1. Ba2BiAs in Cmcm, No. 63: r2SCAN+rVV10 elastic constant (C44) 14.5 GPa, elastic constant (C55) 15.2 GPa, elastic constant (C66) 9.7 GPa
2. YScN2 in R-3m, No. 166, at 300 K: r²SCAN lattice thermal conductivity (a) 15 W/(m K), lattice thermal conductivity (b) 15 W/(m K), lattice thermal conductivity (c) 14 W/(m K)
3. BaNbNiAs2 in I-4m2, No. 119: GGA-PBEsol density of states within about 0.4 eV of the Fermi level 0.733 states/eV per atom
4. MoCr5 in C2/m, No. 12: PET-OMat-S (machine-learned potential) lowest optical phonon at the zone centre (negative if imaginary) 165.5 cm⁻¹
5. TiNi2Al in P4/mmm, No. 123: DFT-LDA density of states within about 0.2 eV of the Fermi level 0.916 states/eV per atom, mean Fermi velocity 3.078 10⁵ m/s
6. fluorite-type LaH2 in Fm-3m: PBE+D3 formation energy -0.67 eV per atom [experiment: formation enthalpy -48.3 kcal/mol (298 K)]
7. ZnTe in Pa-3, No. 205: HSE calculated least direct gap 1.31 eV, calculated band gap with spin-orbit coupling 1.03 eV [experiment: ZnTe (F-43m): band gap 2.3 eV (300 K), band gap 2.2 eV (approximate)]
8. Cs2NaMnH6 in P-3m1, No. 164, neutral vacant Cs site, 30-atom cell: vdW-DF-cx calculated widest gap near the Fermi level 1.576 eV, calculated gap between filled and empty levels 0.000 eV
9. Sn2SbSe in P4mm, No. 99: r2SCAN+rVV10 interband ε2 (3 eV) 14, interband ε2 (5 eV) 4.9
10. 4H-ZnS in P63mc, In on Zn's site, site 2a at 0 0 0: r2SCAN with HSE06 band edges (remark: further charges may be stable) unpaired electrons (charge +1) 0.00, unpaired electrons (charge 0) 1
11. Li8Pb3 in R-3m, No. 166: HSE06 with spin–orbit coupling undoped Seebeck coefficient (300 K) 1 μV/K, undoped Seebeck coefficient (600 K) 3 μV/K, undoped Seebeck coefficient (900 K) 5 μV/K
12. Ti2V2Ru in I4/mmm, No. 139: r²SCAN volume 14.8 Å³ per atom